DFT results

Formula & Symmetry & System & Theory & Mean lattice thermal conductivity at 300 K by the Boltzmann equation in HSE06 [W/(m K)] & Lattice thermal conductivity in its worst direction at 300 K by the Boltzmann equation in HSE06 [W/(m K)] & Ratio of the best direction's lattice thermal conductivity to the worst's at 300 K by the Boltzmann equation in HSE06 & Mean width of the phonons, as a share of their frequency, at 300 K by the Boltzmann equation in HSE06 [%] & Share of the lattice thermal conductivity that is tunnelling between modes at 300 K by the Boltzmann equation in HSE06 [%] \\
\hline
orthorhombic Ga$_2$AlN$_3$ & Imm2, #44 & temperature: 300 & Boltzmann equation in the hybrid HSE06 & 128.58 & 115.27 & 1.32 & 0.30 & 0.00 \\